First-principles data

r²SCAN+rVV10 predicts that NaPH2Se4 [Fdd2, #43] has a volume of the unit cell (64 atoms) of 1435 Å³ and a volume per atom of 22.42 Å³.
DFT-r2SCAN predicts that Sr2PtZn3 [Cm] has a volume of the unit cell (12 atoms) of 283.8 Å³.
DFT-r2SCAN gives FeTaO4 [I-4m2, #119] a volume of the unit cell (12 atoms) of 147.6 Å³.
PET-OMAD-S (machine-learned potential) predicts that In2BN3 [P63mc] has a volume of the unit cell of 147.5 Å³ and a number of atoms in the cell of 12.
DFT-PBEsol gives TbSF [P4/nmm, #129] a volume of the unit cell (6 atoms) of 95.98 Å³.
DFT-r2SCAN gives NaPt4Cd8 [I4/mmm, #139] a volume of the unit cell (26 atoms) of 516.6 Å³.
DFT-PBE gives ZrMoN2 [R-3m, #166] a volume of the unit cell (hexagonal axes) of 133.2 Å³ and a number of formula units Z of 3.
HSE03 gives MgHgZn2Te4 [P3m1] a volume of the unit cell of 255.0 Å³ and a number of formula units Z of 1.
PET-OMat-S (machine-learned potential) predicts that AgSn3 [I4/mmm] has a volume of the unit cell (8 atoms) of 202.6 Å³.
SevenNet-l3i5 (machine-learned potential) gives Mg2Pb5S5Se2 [Cm, #8] a volume of the unit cell of 710.5 Å³ and a number of atoms in the cell of 28.
OFR2 predicts that Cu3Au-type TiIr3 has a volume of the unit cell of 56.71 Å³ and a number of atoms in the cell of 4.
DFT (LDA) predicts that TaPt [P4/nmm, #129] has a volume of the unit cell of 64.39 Å³ and a number of atoms in the cell of 4.